| Compound | Symmetry | Method | Remark | Result |
|---|---|---|---|---|
| monoclinic MgAlInS2Te2 | C2, No. 5 | PET-MAD-S 1.6 (machine-learned potential) | - | conventional cell volume (Z = 2) 408.1 Å³ |
| monoclinic W5Mo4 | C2/m, No. 12 | r²SCAN | - | conventional cell volume (18 atoms) 284.1 Å³ |
| monoclinic Hg2Ge2P3Bi | C2, No. 5 | PBEsol+D3(BJ) | - | conventional cell volume (16 atoms) 384.4 Å³ |
| rhombohedral SrSnF6 | R-3, No. 148 | r²SCAN | - | conventional cell volume (hexagonal axes) 316.2 Å³; number of formula units Z 3; volume per atom 13.17 Å³ |
| HfTi4N5 | I4/m | r²SCAN | - | conventional cell volume 199.9 Å³; number of formula units Z 2; volume per atom 9.996 Å³ |
| rhombohedral Ge9As | R3m, No. 160 | r²SCAN+rVV10 | - | conventional cell volume (hexagonal axes, Z = 3) 692.4 Å³ |
| BaAl2TiO6 | I-42m | rigid-ion Morse (force field) | doubtful: it relaxed to a cell whose proportions differ from the given one's by over 8% | conventional cell volume 222.5 Å³; number of formula units Z 2; volume per atom 11.13 Å³ |
| rhombohedral PbSi8C | R3m, No. 160 | LDA | - | conventional cell volume (hexagonal axes) 567.2 Å³; number of atoms in the cell 30; volume per atom 18.91 Å³ |